Calculations on K$_4$InI$_5$ (I4/mmm, No. 139) with r2SCAN+rVV10 yield an energy separation ΔE to the next valence band of 1.82 eV. Calculations on Li$_3$LaI$_6$ (C2, No. 5) with r2SCAN+rVV10 yield an energy separation ΔE to the next valence band of 0.00 eV. Calculations on RbYZnBr$_6$ (P312, No. 149) with r2SCAN+rVV10 yield an energy separation ΔE to the next valence band of 0.00 eV. Calculations on Ba$_2$MgCl$_6$ (P2$_1$/c, No. 14) with r2SCAN+rVV10 yield an energy separation ΔE to the next valence band of 0.00 eV.